First-principles data

We ran PBE+D3(BJ) on brucite-type H2CdO2 (+2% (0001) biaxial strain, out-of-plane dimension fixed) (remark: doubtful) and found that its shortest bond length from O to its first coordination sphere is 0.969 Å and its longest O–neighbour distance in the first coordination sphere is 0.969 Å.